HSE03+SOC run on NaLu2NbO6 in R3, no. 146 finished: elastic constant C33 = 157.8 GPa, elastic constant C44 = 54.11 GPa, Poisson's ratio (Hill average) = 0.270, longitudinal speed of sound in a polycrystal = 5.170 km/s, transverse speed of sound in a polycrystal = 2.900 km/s, elastic Debye temperature = 406.0 K
GGA-PBEsol run on CaYPt4Ga2 in P-6m2, no. 187 finished: elastic constant C33 = 123.7 GPa, elastic constant C44 = 48.94 GPa, Poisson's ratio (Hill average) = 0.323, longitudinal speed of sound in a polycrystal = 3.686 km/s, transverse speed of sound in a polycrystal = 1.884 km/s, elastic Debye temperature = 237.9 K
GGA-PBEsol run on ScZr4TiGe4 in P4/m, no. 83 finished: elastic constant C33 = 201.3 GPa, elastic constant C44 = 106.9 GPa, Poisson's ratio (Hill average) = 0.239, longitudinal speed of sound in a polycrystal = 5.955 km/s, transverse speed of sound in a polycrystal = 3.489 km/s, elastic Debye temperature = 435.6 K
r2SCAN meta-GGA run on ScPt5As in P4/mmm finished: elastic constant C33 = 288.3 GPa, elastic constant C44 = 75.74 GPa, Poisson's ratio (Hill average) = 0.335, longitudinal speed of sound in a polycrystal = 4.391 km/s, transverse speed of sound in a polycrystal = 2.188 km/s, elastic Debye temperature = 288.8 K
GGA-PBEsol run on TiIrAl3 in P3m1, no. 156 finished: elastic constant C33 = 262.0 GPa, elastic constant C44 = 56.15 GPa, Drude plasma energy (mean over directions) = 3.392 eV, Drude plasma energy (in the basal plane) = 2.850 eV, Drude plasma energy (along c) = 4.274 eV, resistivity times mean free path, ρλ (mean over directions) = 16.37 10⁻¹⁶ Ω m²
GGA-PBEsol run on V5CuCo4 in P4/mmm, no. 123 finished: elastic constant C33 = 333.6 GPa, elastic constant C44 = 118.4 GPa, Poisson's ratio (Hill average) = 0.360, longitudinal speed of sound in a polycrystal = 6.359 km/s, transverse speed of sound in a polycrystal = 2.974 km/s, elastic Debye temperature = 442.3 K
r2SCAN0 run on LiIn in Fd-3m, no. 227 finished: elastic constant C33 = 65.3 GPa, elastic constant C44 = 54.7 GPa, elastic constant C66 = 54.7 GPa; vs lab value: C44 26.36 GPa (single crystal, 293 K, ultrasonic)
rVV10 run on LaRu4Sb12 in Im-3 finished: elastic constant C33 = 174 GPa, elastic constant C44 = 36.3 GPa, elastic constant C66 = 36.3 GPa
GGA-PBEsol run on MgYPt2 in P4/mmm finished: elastic constant C33 = 186.9 GPa, elastic constant C44 = 45.68 GPa, Poisson's ratio (Hill average) = 0.350, longitudinal speed of sound in a polycrystal = 3.981 km/s, transverse speed of sound in a polycrystal = 1.910 km/s, elastic Debye temperature = 243.3 K
r2SCAN meta-GGA run on BaGeV2O8 in P-3m1 finished: elastic constant C33 = 107.8 GPa, elastic constant C44 = 34.52 GPa, Poisson's ratio (Hill average) = 0.301, longitudinal speed of sound in a polycrystal = 5.826 km/s, transverse speed of sound in a polycrystal = 3.110 km/s, elastic Debye temperature = 418.7 K
HSE03 run on Rb3YCl6 in R-3, no. 148 finished: elastic constant C33 = 17.37 GPa, elastic constant C44 = 5.42 GPa, Poisson's ratio (Hill average) = 0.325, longitudinal speed of sound in a polycrystal = 2.865 km/s, transverse speed of sound in a polycrystal = 1.460 km/s, elastic Debye temperature = 147.0 K
r2SCAN meta-GGA run on Sc4As2PSe in P4/mmm, no. 123 finished: elastic constant C33 = 213.8 GPa, elastic constant C44 = 53.05 GPa, Poisson's ratio (Hill average) = 0.222, longitudinal speed of sound in a polycrystal = 6.321 km/s, transverse speed of sound in a polycrystal = 3.779 km/s, elastic Debye temperature = 458.9 K
r2SCAN meta-GGA run on CeOs4P12 in Im-3 finished: elastic constant C33 = 371 GPa, elastic constant C44 = 130 GPa, elastic constant C66 = 130 GPa
r2SCAN meta-GGA run on CoAl5 in P4/mmm, no. 123 finished: elastic constant C33 = 188.9 GPa, elastic constant C44 = 50.62 GPa, Poisson's ratio (Hill average) = 0.257, longitudinal speed of sound in a polycrystal = 7.331 km/s, transverse speed of sound in a polycrystal = 4.193 km/s, elastic Debye temperature = 570.3 K
r2SCAN meta-GGA run on Mg2SeTe in I-42d, no. 122 finished: elastic constant C33 = 55.73 GPa, elastic constant C44 = 22.90 GPa, Poisson's ratio (Hill average) = 0.339, longitudinal speed of sound in a polycrystal = 4.260 km/s, transverse speed of sound in a polycrystal = 2.103 km/s, elastic Debye temperature = 226.9 K
vdW-DF-cx run on C15 NbCr2 finished: elastic constant C33 = 328 GPa, elastic constant C44 = 67.3 GPa, elastic constant C66 = 67.3 GPa
r2SCAN meta-GGA run on Mg5Ru4In in P4/mmm, no. 123 finished: elastic constant C33 = 115.7 GPa, elastic constant C44 = 62.58 GPa, Poisson's ratio (Hill average) = 0.296
LAK run on fluorite cadmium difluoride finished: elastic constant C33 = 194 GPa, elastic constant C44 = 28.1 GPa, elastic constant C66 = 28.1 GPa; vs lab value: C44 22 GPa (fluorite, single crystal, 295 K)
GGA-PBEsol run on BeLiAgGeS4 in I-4 finished: elastic constant C33 = 96.55 GPa, elastic constant C44 = 28.05 GPa, Poisson's ratio (Hill average) = 0.318, longitudinal speed of sound in a polycrystal = 5.182 km/s, transverse speed of sound in a polycrystal = 2.680 km/s, elastic Debye temperature = 337.6 K